Computed values

crystal  space group  case  theory  highest power factor over relaxation time (300 K) [×10¹⁰ W/(m K² s)]  highest power factor over relaxation time (600 K) [×10¹⁰ W/(m K² s)]  highest power factor over relaxation time (900 K) [×10¹⁰ W/(m K² s)]
2H-WS2  -  CB electrons  HSE06 with spin–orbit coupling  30  75  110
rhombohedral BaTiO3  R3m  electrons  HSE06 with spin–orbit coupling  19  57  90